DFT results

* PNH3Cl3 (space group P21/m), no spin: r²SCAN+D4 volume per atom 16.4 Å3/atom
* Ta2Si (ditantalum silicide) (space group #140), neutral silicon on the tantalum site, Si-rich case, periodic cell with 24 atoms: DFT (PBE) E_form 1.24 eV
* ZrNi2Al (space group #225), at the lattice parameters of ZrNi2Ga: DFT-LDA net magnetization 0.00 Bohr magnetons per atom
* YSe2 (yttrium diselenide) (space group #14): r2SCAN meta-GGA B0 74 GPa